## GdFe3B2 (P6/mmm)
DFT-r2SCAN results
net moment: 2.10 μB/formula unit

## Li2MgHfO4 (I-4m2)
DFT-r2SCAN results
magnetic moment: 0.00 μB per formula unit